Calculated properties

When TaPd₁₂Ga₃ in P4/mmm, tetragonal is calculated with r²SCAN, the absorption of a small sphere in water (400 to 700 nm) is 12 μm²/μm³ and the absorption of a small sphere in water (700 to 1350 nm) is 3.1 μm²/μm³.

When Pt₁₂Si₅ in I4/m, tetragonal is calculated with r²SCAN, the permittivity at 633 nm (ε2) is 23.

When Na₃In(PO₄)₂ in P2₁/c, monoclinic is calculated with r²SCAN, the electron density of states mass is 0.52 m_e, the effective density of conduction states at 300 K is 9.5e+18 per cm³, the distance to the next conduction band is 0.38 eV, the hole mass is 6.3 m_e, the hole density of states mass is 7.2 m_e and the effective density of valence states at 300 K is 4.8e+20 per cm³.

When La₃Ru₂Au in P4/mmm, tetragonal is calculated with r²SCAN, the formation energy is -0.39 eV per atom.

We ran r²SCAN + spin-orbit coupling on electrons in Al₂WO₆ in P4₂/mnm, tetragonal and found that its Seebeck coefficient at 300 K (doping 1e+18 per cm³) is -516 μV/K, its Seebeck coefficient at 300 K (doping 1e+19 per cm³) is -320 μV/K, its Seebeck coefficient at 300 K (doping 1e+20 per cm³) is -142 μV/K and its Seebeck coefficient at 300 K (doping 1e+21 per cm³) is -40 μV/K.

When LiMg6ScO8 in P4/mmm is calculated with r²SCAN, the field gradient Vzz (Li) is 0.013 ×10²¹ V/m², the field gradient's asymmetry (Li) is 0.00, the quadrupole coupling size (Li) is 0.012 MHz, the highest NQR line (Li) is 0.006 MHz, the field gradient Vzz (Sc) is 1.53 ×10²¹ V/m² and the field gradient's asymmetry (Sc) is 0.00.

When Ba₂Pd₆GaAl in R3̄m, rhombohedral is calculated with r²SCAN, the electrons per atom (filled shells, Ba 5p) is 6.0, the band centre from the Fermi level (filled shells, Ba 5p) is -13.70 eV, the electrons per atom (filled shells, Pd 4d) is 9.5, the band centre from the Fermi level (filled shells, Pd 4d) is -2.74 eV, the electrons per atom (filled shells, Ga 4s) is 1.3 and the band centre from the Fermi level (filled shells, Ga 4s) is -6.62 eV.

We ran r²SCAN on Pd₅ZnAl₂ in Cmmm, orthorhombic and found that its reflectance at 589 nm is 60.95 %, its refractive index at 589 nm is 2.790, its extinction coefficient at 589 nm is 3.770, its refractive index at 193 nm is 1.512 and its extinction coefficient at 193 nm is 1.555.

When CsRbTe5 in Cm is calculated with r²SCAN+rVV10, the bulk over shear modulus is 1.97, the longitudinal sound speed is 2.40 km/s, the transverse sound speed is 1.32 km/s, the mean sound speed is 1.48 km/s, the Debye temperature is 128 K and the minimum lattice thermal conductivity is 0.24 W/(m K).

We ran r²SCAN with HSE06 band edges on a Ti₂Ga₃ contact on Ge(001) (remark: this method failed its lab check) and found that its electron barrier is 0.44 eV and its hole barrier is 0.21 eV.

When P63/mmc AlTi4N3(0001) on Cmcm BaZnOS(010) is calculated with r²SCAN+rVV10, the shortest distance across is 2.42 Å and the interface dipole is 1.38 eV.

We ran r²SCAN on SrMg11Pd in C2/m and found that its states at the Fermi level per eV per atom of its element (Sr 4d) is 1.59 and its states at the Fermi level per eV per atom of its element (Pd 4d) is 0.17.

We ran PET-OMAD-S+D3(BJ) (machine-learned potential) on ScBiSe₃ in P2₁/m, monoclinic and found that its bulk modulus is 44 GPa.

When Ag2MoO4 in Fd-3m is calculated with r²SCANh (remark: the highest polar mode's), the TO phonon at Γ is 799 cm⁻¹.

We ran r²SCAN+U on a neutral yttrium vacancy (V_Y) in YMoO₃ in Pnma, orthorhombic (Y-rich chemical potentials) and found that its formation energy is 7.29 eV.

We ran r²SCAN on La₂RhB₁₀ in Pbam, orthorhombic and found that its interband ε2 (0.5 eV) is 17, its interband ε2 (0.75 eV) is 14, its interband ε2 (1 eV) is 12, its interband ε2 (1.25 eV) is 12, its interband ε2 (1.5 eV) is 14 and its interband ε2 (2 eV) is 13.

We ran r²SCAN on MgPd₉Sn₂ in P4/mmm, tetragonal and found that its field gradient Vzz (Mg) is 0.17 ×10²¹ V/m², its field gradient's asymmetry (Mg) is 0.00, its quadrupole coupling size (Mg) is 0.806 MHz, its highest NQR line (Mg) is 0.242 MHz, its field gradient Vzz (Sn) is -0.71 ×10²¹ V/m² and its field gradient's asymmetry (Sn) is 0.00.

We ran HSE06 + spin-orbit coupling on electrons in AgMg2InSe4 in I-42m and found that its highest power factor over relaxation time (300 K) is 1.7 ×10¹⁰ W/(m K² s), its highest power factor over relaxation time (600 K) is 4.6 ×10¹⁰ W/(m K² s) and its highest power factor over relaxation time (900 K) is 8.1 ×10¹⁰ W/(m K² s).

We ran r²SCAN+rVV10 shifted to the HSE06 gap on C₁₄H₁₁EuN₂O₁₁ in P1̄, triclinic and found that its onset of direct absorption at 1 per μm is 2.89 eV, its computed onset above band gap is 0.02 eV, its direct absorption at 589 nm is 0.00 per μm and its efficiency of an ideal solar cell 0.5 μm thick by direct absorption is 5.4 %.

We ran PBEsol+DMFT at 600 K with a fixed double counting on Heusler compound Ru₂CrSi (double counting: fixed, bands: pbesol, kelvin: 600) and found that its magnetic ions' share of the states at the poorer edge of the gap by DMFT, taken as 0 if there is no gap or a wide band sets it is 43 %.

We ran LAK on La₂GaFeO₆ in R3̄, rhombohedral (remark: not the ground state) and found that its net magnetic moment is 0.50 μB per atom.

When Ta₄GeC₂S in P6̄m2, hexagonal is calculated with r²SCAN, the absorption of a small sphere in water (400 to 700 nm) is 17 μm²/μm³ and the absorption of a small sphere in water (700 to 1350 nm) is 3.7 μm²/μm³.

We ran PET-OMat-S (machine-learned potential) on SrPtZnSi₂ in F222, orthorhombic and found that its highest zone-centre vibration of the computed cell is 352.0 cm⁻¹.

When β-ZnC₂O₄ is calculated with r²SCAN, the field gradient Vzz (Zn) is -8.10 ×10²¹ V/m², the field gradient's asymmetry (Zn) is 0.71, the quadrupole coupling size (Zn) is 23.9 MHz, the highest NQR line (Zn) is 6.63 MHz, the field gradient Vzz (C) is 3.97 ×10²¹ V/m² and the field gradient's asymmetry (C) is 0.35.